Simulation summary

Li7V2F11 (C2/m) by r2SCAN+U => formation energy -3.08 eV per atom
LuLaGe (P4/nmm, No. 129) by r2SCAN+rVV10 => volume 27.1 Å³ per atom
SnSiC2 (R3m), (11-20) surface, 10.0 Å film by HSE06 => calculated band gap 1.12 eV
BiPSe2S2 (P-1) by derived from perturbation theory for the dielectric response (r2SCAN) => birefringence within the layers 0.321
manganous chloride (I-42d, No. 122) by r2SCAN+U+rVV10 fit to orders, Monte Carlo => Néel temperature by the fit to orders 122 K [measured: MnCl2 (CdCl2 type, R-3m): Néel temperature = 1.96 K (zero field; second antiferromagnetic transition at 1.81 K, heat capacity)]
In<sub>2</sub>BAs<sub>2</sub>Sb (I-4m2, No. 119) by r2SCAN => volume 25.0 Å³ per atom
hcp elemental cadmium by AM05 => density of states within about 0.2 eV of the Fermi level 0.278 states/eV per atom
Y<sub>2</sub>SiIBr (P3m1, No. 156) by r2SCAN => calculated least direct gap 0.69 eV
PaPtIn (F-43m) by r2SCAN => formation energy -0.77 eV per atom
IrCuGa2 (P4/mmm) by r2SCAN+SOC => formation energy -0.19 eV per atom
sodium yttrium sulfide (R-3m, No. 166) by r2SCAN => mean electron effective mass 0.57 electron masses
AlTiInP<sub>3</sub> (P3m1, No. 156) by RPBE (remark: doubtful: it includes the strain energy of another functional's geometry) => formation energy -0.38 eV per atom
α-molybdenum diboride (P6/mmm, No. 191), using the NbB<sub>2</sub> cell parameters by PET-MAD-S 1.6 (machine-learned potential) => elastic constant C44 101.8 GPa, Poisson's ratio (Hill average) 0.210, longitudinal speed of sound in a polycrystal 6.720 km/s, transverse speed of sound in a polycrystal 4.073 km/s, elastic Debye temperature 636.8 K [measured: unstrained MoB2 (phase not stated): Debye temperature = 534 K (calorimetric, low temperature, acoustic modes only convention, low-temperature heat capacity)]
half-Heusler CoHfSb by PET-OMAD, Reuss's bound at 300 K (on a structure that the potential relaxed and DFT didn't) => Reuss bulk modulus at 300 K by a learned potential 139 GPa
aluminum orthoniobate (Pbcn, No. 60) by r2SCAN+rVV10 => formation energy -3.13 eV per atom
MgBi<sub>2</sub>I<sub>2</sub> (R-3m, No. 166) by r2SCAN+rVV10 => formation energy -0.68 eV per atom
Au (Fm-3m), +1.5% biaxial strain in the (110) plane by EAM (force field) => energy relative to the unstrained cell 4.046 meV/atom, mean in-plane stress, positive in tension 2.549 GPa
AlTi<sub>2</sub>B<sub>2</sub> (P6<sub>3</sub>/mmc, No. 194) by r2SCAN => volume 12.0 Å³ per atom
Li2SiF6 (P-31m) by r2SCAN => static dielectric constant 6.8
TaWTe (P4/nmm) by optB86b-vdW => net magnetic moment 0.00 μB per atom
TiHfSr<sub>2</sub>O<sub>6</sub> (P4/mmm, No. 123), -1.5% equibiaxial strain in (001) by PBEsol => lattice constant a 5.559 Å, lattice constant c 4.054 Å, density 6.595 g/cm³, mean distance to the nearest neighbour 2.117 Å, shortest distance from Sr to its first shell of neighbours 2.779 Å, longest distance from Sr to its first shell of neighbours 2.824 Å
RbIr4Si3 (P4/mmm) by r2SCAN => resistivity at 300 K 11.9 μΩ cm
VKSb (P4/nmm, No. 129) by r2SCAN => density 3.96 g/cm³, energy above competing phases 76 meV/atom, cohesive energy 3.06 eV/atom, states at Fermi level 0.31 per eV per atom
Mg<sub>2</sub>BaSb<sub>2</sub> (P-3m1, No. 164) by HSE06 => calculated band gap 1.43 eV
AlIr<sub>2</sub>Y<sub>6</sub> (Immm, No. 71) by r2SCAN => volume 25.8 Å³ per atom
hafnium(IV) oxide, (001) thin film, approx. thickness 8 Å, Ge instead of the outermost Hf by PBEsol => mean distance to the nearest neighbour 1.889 Å, height between the outermost atoms 6.213 Å, distance from a replaced site to the nearest atom of the rest of the film 1.766 Å
Rh<sub>2</sub>CoMn<sub>3</sub>As<sub>3</sub> (Amm2, No. 38) by r2SCAN => largest atomic moment 3.91 μB, magnetisation 0.93 T, size of the spin polarisation at Fermi level 4 %, lead of parallel spins over the best other order 10 meV per magnetic atom
CsNaS (P4/nmm) by r2SCAN+rVV10 => density 3.53 g/cm³, energy above competing phases -48 meV/atom, cohesive energy 2.99 eV/atom
EuCs<sub>4</sub>Si<sub>2</sub>Te<sub>6</sub> (P-31m, No. 162) by PBE => largest atomic moment 6.87 μB, magnetisation 0.14 T, lead of parallel spins over the best other order 0.0 meV per magnetic atom
RbPbCl3 (Cmmm) by r2SCAN+rVV10 => volume 27.7 Å³ per atom
LiHoC<sub>2</sub>N<sub>4</sub> (C2/c, No. 15) by r2SCAN+rVV10 => density 4.36 g/cm³
ZrInF<sub>7</sub> (P2<sub>1</sub>, No. 4) by r2SCAN+rVV10 => volume 13.4 Å³ per atom